When MoInOCl₄ (space group #5) is calculated with r²SCAN+rVV10, the mean distance from the In site to its 8 nearest neighbours is 3.268 Å.